* CuNi₂Cr in P4/mmm: r²SCAN Re ε_r at 633 nm wavelength -13, imaginary part of the dielectric function at 633 nm 30